First-principles data

crystal	symmetry	system	method	isomer shift against InSb (Sb) [mm/s]	quadrupole coupling (Sb) [mm/s]	field gradient Vzz (Sb) [×10²¹ V/m²]	field gradient's asymmetry (Sb)
orthorhombic Sc₅Sb	Cmmm, orthorhombic	Mössbauer hyperfine parameters of 121Sb	r2SCAN	2.09	-1.60	3.66	0.06